Formula & Symmetry & Method & Remark & Result \\
\hline
Sn$_4$PtPd$_2$ & C2/m & r²SCAN & - & volume of the unit cell 289.2 Å³; number of formula units Z 2 \\
Sc3BBi & Pm-3m & r²SCAN+rVV10 & - & conventional cell volume 101.2 Å³; number of atoms in the cell 5; volume per atom 20.24 Å³ \\
Ti2Nb2MoNi & P4mm & r²SCAN+rVV10 & - & cell volume V (Z = 1) 94.13 Å³ \\
Ir$_4$Nb$_3$HfCa$_2$ & C222 & MACE-MPA-0 (machine-learned potential) & - & volume of the conventional unit cell 423.2 Å³; number of formula units Z 2 \\
Cu$_2$AuBa & R-3m & GGA-PBEsol & - & conventional cell volume (hexagonal axes, Z = 3) 268.0 Å³; volume per atom 22.33 Å³ \\
InIrFeTi & F-43m & r²SCAN+rVV10 & - & volume of the conventional unit cell (16 atoms) 233.7 Å³ \\
chalcopyrite lithium gallium telluride & - & DFT-LDA & - & conventional cell volume 451.6 Å³; number of atoms in the cell 16 \\
CdGaInO$_4$ & R3m & GGA-PBEsol & - & unit-cell volume (hexagonal axes, Z = 3) 268.7 Å³ \\
Al$_5$CuNi$_4$ & P-6m2 & DFT-LDA & - & unit cell volume (Z = 1) 119.8 Å³ \\
ordered Sr$_{0.5}$Ca$_{0.5}$ & R-3m & GGA-PBEsol & - & unit-cell volume (hexagonal axes, 6 atoms) 276.1 Å³ \\
Al$_7$PAs$_2$Sb$_4$ & R3m & GGA-PBEsol & - & unit-cell volume (hexagonal axes) 1097 Å³; number of formula units Z 3 \\
HgK$_2$Rb$_3$Sb$_2$ & R-3m & HSE & - & cell volume V (hexagonal axes) 1044 Å³; number of atoms in the cell 24 \\
PdCs$_2$I$_2$Cl$_4$ & I4/mmm & HSE & - & cell volume 628.6 Å³; number of atoms in the cell 18 \\
BN & Fm-3m & GFN1-xTB (tight binding) & - & unit cell volume 43.72 Å³; number of formula units Z 4 \\
TlLi$_3$Se & I4/mmm & GGA-PBE & - & cell volume 403.0 Å³; number of formula units Z 4 \\
Ta$_3$Zr$_2$Si$_4$ & P2$_1$/c & r²SCAN & - & cell volume V (Z = 2) 297.0 Å³ \\
CaZrO$_3$ (calcium zirconate) & R-3 & r²SCAN & - & unit cell volume (hexagonal axes) 409.8 Å³; number of atoms in the cell 30 \\
WSi$_2$O$_6$ & C222 & GGA-PBEsol & - & unit cell volume 274.6 Å³; number of formula units Z 2 \\
SrCu$_2$(BO$_3$)$_2$ (SCBO) & I-42m & r²SCAN & - & unit cell volume 541.2 Å³; number of atoms in the cell 44 \\
Pt$_8$Na$_2$P & Amm2 & r²SCAN & - & conventional cell volume (Z = 2) 388.7 Å³ \\
CuFeO$_2$ (cuprous ferrite) & Pna2$_1$ & r²SCAN+U & - & unit cell volume (Z = 4) 190.7 Å³ \\
Zr2S3Se & P-3m1 & GFN1-xTB (tight binding) & doubtful: it relaxed to a cell whose proportions differ from the given one's by over 8% & unit cell volume 261.4 Å³; number of formula units Z 2 \\
NaNGeO & R3m & r²SCAN & - & unit-cell volume (hexagonal axes) 209.0 Å³; number of atoms in the cell 12 \\
MgCa$_2$N$_2$ & C2/m & MACE-MPA-0 (machine-learned potential) & - & unit-cell volume 348.0 Å³; number of formula units Z 4 \\